First-principles data

Formula  Symmetry  System  Method  Mean isomer shift against InSb [mm/s]
Ba₂Pd₄Sb₃P  P-4m2  121Sb Mössbauer spectrum  DFT-r2SCAN  0.46
RbSb₂Cl₇  P-1  121Sb Mössbauer spectrum  r2SCAN+rVV10  -7.90